monolayer MoTe2 on Zn(10-10) was studied in r²SCAN+rVV10, where its E_vac(with sheet) − E_vac(without sheet) equals -0.026 eV.